First-principles data

- BiGaO3 (space group Pmc21, no. 26): a learned potential, harmonic, on a structure that the potential relaxed and DFT didn't ω_upper/ω_lower of the lowest phonon gap (MLIP, 1 if none) 1, EZP (ML potential) 60.6 meV per atom, vibrational entropy at 298 K from a machine-learning potential 114.0 J/(mol K)
- AuRhS2 (space group R-3m, no. 166): DFT (r2SCAN) vibrational entropy S_vib at T = 50 K 18.8 J/(mol K), vibrational entropy S_vib at T = 100 K 42.8 J/(mol K), vibrational entropy S_vib at T = 200 K 85.2 J/(mol K), vibrational entropy S_vib at T = 298 K 118.0 J/(mol K), vibrational entropy S_vib at T = 600 K 182.8 J/(mol K), vibrational entropy S_vib at T = 1000 K 232.4 J/(mol K)
- AuAg (space group R-3m, no. 166): DFT (r2SCAN) absolute entropy at 298.15 K 92.96 J/(mol K)
- MnNi5 (space group Cmmm, no. 65): DFT (r2SCAN) E_hull 7 meV per atom, cohesive energy of the solid 4.54 eV atom⁻¹, Fermi-level density of states 0.63 per eV per atom, Sommerfeld parameter γ from the bare DOS at EF 8.94 mJ/(mol K²), crystallographic density Dx 8.80 g/cc
- NiPt3Se8 (space group R-3m): r2SCAN+rVV10 E_hull 28 meV per atom, cohesive energy of the solid 4.13 eV atom⁻¹, Fermi-level density of states 0.15 per eV per atom, Sommerfeld parameter γ from the bare DOS at EF 4.2 mJ/(mol K²), crystallographic density Dx 8.08 g/cc, E_form (SOC) -0.385 eV atom⁻¹
- Ca3AgSi3 (space group C2/m, no. 12): DFT (r2SCAN) E_hull 0.0 meV per atom, cohesive energy of the solid 3.85 eV atom⁻¹, Fermi-level density of states 0.21 per eV per atom, Sommerfeld parameter γ from the bare DOS at EF 3.43 mJ/(mol K²), crystallographic density Dx 3.28 g/cc
- La3Ru2Cu (space group P4/mmm, no. 123): DFT (r2SCAN) E_hull 108 meV per atom, cohesive energy of the solid 4.86 eV atom⁻¹, Fermi-level density of states 0.40 per eV per atom, Sommerfeld parameter γ from the bare DOS at EF 5.70 mJ/(mol K²), crystallographic density Dx 8.20 g/cc
- Sr2Eu2Sb2O (space group I4/mmm, no. 139): r2SCAN+rVV10 E_hull 0.0 meV per atom, cohesive energy of the solid 4.31 eV atom⁻¹, Fermi-level density of states 0.07 per eV per atom, Sommerfeld parameter γ from the bare DOS at EF 1.19 mJ/(mol K²), crystallographic density Dx 6.02 g/cc, E_form (SOC) -1.869 eV atom⁻¹
- CaCoRuP2 (space group F222, no. 22): PBEsol+DMFT electronic specific heat coefficient 6.090 mJ/(mol K²)
- Ta4Ru (100) surface (space group I4/m, no. 87), 3.6 Å slab: PBEsol+DMFT electronic specific heat coefficient 13.230 mJ/(mol K²)
- Ta3NbW2Ag2 (space group Pmm2, no. 25), under 3 GPa: PBEsol+DMFT electronic specific heat coefficient 19.040 mJ/(mol K²)
- Ti3AlC (space group Pm-3m): DFT (r2SCAN) wavenumber of the lowest-lying optical phonon at the Brillouin zone centre (negative if imaginary) 220.2 cm⁻¹, isotropically averaged linear thermal expansion coefficient (TEC) at 300 K 6.335 ppm/K, Grüneisen constant γ at 300 K 1.297, heat capacity at 300 K under constant pressure 104.35 J/(mol K), absolute entropy at 298.15 K 108.25 J/(mol K)
- LaRhP (space group I41md, no. 109), -1.6% [110] uniaxial strain: PBEsol+DMFT electronic specific heat coefficient 3.801 mJ/(mol K²)
- Co2PtNi2 (110) surface (space group I4/mmm, no. 139), 5.5 Å slab: PBEsol+DMFT electronic specific heat coefficient 156.10 mJ/(mol K²)
- BaCu2F8 (space group C2, no. 5): DFT (r2SCAN) vibrational entropy S_vib at T = 50 K 38 J/(mol K), vibrational entropy S_vib at T = 100 K 104 J/(mol K), vibrational entropy S_vib at T = 200 K 217 J/(mol K), vibrational entropy S_vib at T = 298 K 301 J/(mol K), vibrational entropy S_vib at T = 600 K 474 J/(mol K), vibrational entropy S_vib at T = 1000 K 610 J/(mol K)
- amorphous silicon aluminum boron oxynitride (Si0.75Al0.16B0.09O0.662N0.809): r2SCAN+rVV10 (remark: a learned potential made the glass) vibrational entropy at 300 K 1.36 k_B per atom, ZPVE 109 meV per atom
- ZrTi (space group Amm2): DFT (r2SCAN) E_hull 45 meV per atom, cohesive energy of the solid 5.14 eV atom⁻¹, Fermi-level density of states 0.82 per eV per atom, Sommerfeld parameter γ from the bare DOS at EF 3.86 mJ/(mol K²), crystallographic density Dx 5.66 g/cc
- high-temperature clinoenstatite (magnesium metasilicate) (MgSiO3): DFT (r2SCAN) CV at 50 K 5.5 J/(mol K), CV at 100 K 24.0 J/(mol K), CV at 200 K 59.0 J/(mol K), CV at 298 K 80.5 J/(mol K), CV at 600 K 108.5 J/(mol K), CV at 1000 K 118.0 J/(mol K) [observed: MgSiO3 (enstatite, Pbca): heat capacity 83.09 J/(mol K) (298 K)]
- Sc3Ni4Sn2 (space group P-3m1, no. 164): DFT (r2SCAN) E_hull 84 meV per atom, cohesive energy of the solid 4.65 eV atom⁻¹, Fermi-level density of states 0.65 per eV per atom, Sommerfeld parameter γ from the bare DOS at EF 13.77 mJ/(mol K²), crystallographic density Dx 7.12 g/cc, E_form (SOC) -0.517 eV atom⁻¹
- ZrZn2Ga (space group P4/mmm, no. 123): DFT (r2SCAN) E_hull 0.0 meV per atom, cohesive energy of the solid 3.34 eV atom⁻¹, Fermi-level density of states 0.29 per eV per atom, Sommerfeld parameter γ from the bare DOS at EF 2.72 mJ/(mol K²), crystallographic density Dx 7.39 g/cc
- NaBaP (space group P-62m, no. 189): r2SCAN+rVV10 vibrational entropy S_vib at T = 50 K 14.1 J/(mol K), vibrational entropy S_vib at T = 100 K 42.0 J/(mol K), vibrational entropy S_vib at T = 200 K 84.6 J/(mol K), vibrational entropy S_vib at T = 298 K 112.8 J/(mol K), vibrational entropy S_vib at T = 600 K 163.8 J/(mol K), vibrational entropy S_vib at T = 1000 K 201.6 J/(mol K)
- Cd9Te7Se2 (space group P-4m2, no. 115): a learned potential, quasi-harmonic to first order, at constant pressure, without any electrons' part, on a structure that the potential relaxed and DFT didn't heat capacity at constant pressure at 300 K by a learned potential 439 J/(mol K)
- Ba5In2Sb6 (space group Pbam, no. 55): r2SCAN, harmonic, at constant volume isochoric heat capacity at 298 K from r2SCAN harmonic lattice dynamics 318 J/(mol K)
- CaPt4Sn2 (space group P42/mnm, no. 136): DFT (r2SCAN) E_hull 165 meV per atom, cohesive energy of the solid 5.10 eV atom⁻¹, Fermi-level density of states 0.40 per eV per atom, Sommerfeld parameter γ from the bare DOS at EF 6.65 mJ/(mol K²), crystallographic density Dx 12.9 g/cc, E_form (SOC) -0.586 eV atom⁻¹